First-principles data

Crystal, Symmetry, Theory, Remark, Result
ordered Ge0.125Si0.875, P-43m, GFN1-xTB (tight binding), -, unit cell volume 178.3 Å³; number of atoms in the cell 8
Ba2CaCu2Si2, R-3m, r2SCAN+rVV10, -, "unit-cell volume (hexagonal axes, Z = 3) 594.9 Å³"
ordered Sr0.5Ca0.5Zn2Bi2, P2/m, SevenNet-l3i5 (machine-learned potential), -, cell volume V (10 atoms) 294.3 Å³
Zr3Nb2Sn3, I4/m, r2SCAN, -, unit cell volume (32 atoms) 675.5 Å³
Rb3Mo15Se17, P63/m, r2SCAN, -, unit-cell volume 1695 Å³; number of atoms in the cell 70
ordered Zn0.25Cd0.75Te0.75Se0.25, R3m, r2SCAN+D3(BJ), -, "conventional cell volume (hexagonal axes, 24 atoms) 745.9 Å³; volume per atom 31.08 Å³"
Ge8SSe7, Pm, LDA, -, unit-cell volume 337.4 Å³; number of formula units Z 1
LuTlPo2, R-3m, r2SCAN, -, unit-cell volume (hexagonal axes) 433.3 Å³; number of atoms in the cell 12
PbSiCSn, Cm, PBEsol, doubtful: the cell's symmetry or starting geometry may have kept it from a lower structure, unit cell volume (Z = 6) 496.6 Å³; volume per atom 20.69 Å³
In3Al2N4As, Imm2, r2SCAN, -, unit cell volume 308.2 Å³; number of atoms in the cell 20
Sr2GeWO6, R3, r2SCAN+rVV10, -, unit cell volume (hexagonal axes) 453.9 Å³; number of atoms in the cell 30; volume per atom 15.13 Å³
RbKCd2Sb2, P-3m1, r2SCAN, -, volume of the conventional unit cell 215.9 Å³; number of formula units Z 1
MgY2SnO6, R-3, r2SCAN+D3(BJ), -, "conventional cell volume (hexagonal axes, Z = 3) 368.1 Å³; volume per atom 12.27 Å³"
CdSe, P3121, SOGGA, -, volume of the unit cell (6 atoms) 142.1 Å³
CaMg6Zn2, P-31m, r2SCAN, -, volume of the unit cell (9 atoms) 196.6 Å³
PdNi3Au3In5, P3m1, PBEsol, -, conventional cell volume (12 atoms) 224.2 Å³